Simulation summary

According to r2SCAN+rVV10, La$_{2}$Y$_{2}$CSb$_{2}$ (I4/mmm) has a local magnetic moment on La of 0.07 μ_B and a local magnetic moment on Y of 0.04 μ_B.
At the DFT (r2SCAN) level, Rh$_{4}$GaGe$_{3}$ (R3) shows a real part of the dielectric constant at a wavelength of 633 nm of 19 and an absorptive part ε$_{2}$ of the complex permittivity for 633 nm light of 19.
At the TASK level, LaScTeO6 (P312) shows a computed TASK lowest direct band gap minus fundamental band gap of 0.03 eV.
At the r2SCAN + SOC level, p-type transport in Ta$_{3}$S$_{5}$ (P1) (remark: The undoped crystal's own electrons and holes change the coefficient by 10 μV/K or more up to 10²⁰ per cm³ at 300 K, up to 10²⁰ at 600 K and up to 10²⁰ at 900 K, and the second set's often at heavier doping and lower temperature too. Those values hang on the overlap, and on giving electrons and holes the same relaxation time. r2SCAN can close a real gap. HSE06 gives these bands no gap) shows a S (600 K, doping 1e+18 cm⁻³) of 23 μV K⁻¹, a S (600 K, doping 1e+19 cm⁻³) of 27 μV K⁻¹, a S (600 K, doping 1e+20 cm⁻³) of 59 μV K⁻¹ and a S (600 K, doping 1e+21 cm⁻³) of 61 μV K⁻¹.
According to DFT (r2SCAN), YScMg$_{2}$ (P4/mmm) has a DOS at the Fermi level of 0.99 per eV per atom.
According to DFT (r2SCAN), Rb2KPbF8 (P2/m) has an effective electron mass in the c direction of 5.3 m_e.
At the DFT (r2SCAN) level, Zn$_{4}$MnSe$_{4}$S (Imm2) shows a maximum sphere-projected spin moment of 4.19 μ_B.
According to DFT (r2SCAN), Ho$_{2}$NiGe$_{6}$ (Amm2) has an electron occupation of the 4p subshell per germanium atom of 2.7 and an occupied Ge 4p band centre relative to E$_{F}$ of -3.43 eV.
At the DFT (r2SCAN) level, Ca$_{2}$PdAu (P4/mmm) shows a DOS at the Fermi level of 0.42 per eV per atom.
According to r2SCAN+rVV10, Tb$_{7}$RhBr$_{12}$ (R$\bar{3}$) (remark: 4f levels left out) has an energy above the convex hull of 7 meV atom⁻¹ and a ρ$_{calc}$ of 5.84 g cm⁻³.
At the DFT (r2SCAN) level, Y$_{2}$NiGa (P4/mmm) shows a computed electronic band gap of 0.0 eV.
According to r2SCAN+rVV10, CsRbTl$_{2}$Cl$_{8}$ (I$\bar{4}$) has an in-plane (ab) electron effective mass of 0.85 m_e and an effective electron mass in the c direction of 0.99 m_e.